First-principles data

GaGd₃O₆ (space group Cmc2₁) by r2SCAN -> energy of formation -3.35 eV/atom